Simulation summary

- TiAs2O6F2 (space group P-3m1): rVV10 volume of the conventional unit cell (11 atoms) 155.8 Å³
- ScIn2Te4 (space group Cmmm): r2SCAN volume of the unit cell (Z = 2) 447.6 Å³, volume per atom 31.97 Å³
- In3Te2S2 (space group P-1): PBEsol unit-cell volume 181.1 Å³, number of atoms in the cell 7, volume per atom 25.88 Å³
- Rh5Ni4 (space group I4/mmm): PBEsol volume of the conventional unit cell (18 atoms) 220.7 Å³, volume per atom 12.26 Å³